DFT results

| crystal | system | theory | proportion of states on the magnetic ions at that gap's poorer edge [%] |
|---|---|---|---|
| MnVO3-I | double counting: following, bands: pbesol, kelvin: 600 | PBEsol+DMFT at 600 K | 83 |